Computed values

Calculations on ZrTi2Ni4As4 (Pm) with r2SCAN meta-GGA yield a Bader partial charge averaged over Zr sites of 1.62 e, a Bader partial charge averaged over Ti sites of 1.44 e, a Bader partial charge averaged over Ni sites of -0.17 e and a Bader partial charge averaged over As sites of -0.95 e. With AM05, we obtain for Mn2GeSe4 (Cmmm) (remark: not the ground state) a mean density of states in a window of roughly ±0.2 eV centred on EF of 0.365 states/eV per atom and a maximum local spin moment of 4.070 Bohr magnetons. Calculations on La2HfO5 (101) (Pnma) (outermost layer a half-occupied layer of O, subsurface Hf) with r2SCAN meta-GGA yield a surface energy of 0.96 J/m^2. With HSE06 hybrid DFT, we obtain for CsBaLaCl6 (P-31c) a calculated bandgap of 6.76 eV.